r2SCAN+rVV10 gives a-Hf$_{0.81}$Ba$_{0.19}$O$_{1.81}$ (remark: a learned potential made the glass) a volumetric mass density of 8.37 g/cm^3. r2SCAN+U+rVV10 predicts that V6O5F19 in P1 has a crystal density of 3.48 g/cm^3.